First-principles data

Formula, Space group, System, Theory, Calculated band gap Eg [eV]
VCoSi, No. 216, -, HSE06, 1.52
InAl₄PAs₄, No. 160, +2% (0001) biaxial strain, GW (G0W0@r2SCAN), 1.49